NaBaP3O9 (P212121)
functional: HSE06
volume of the unit cell (Z = 4): 808.6 Å³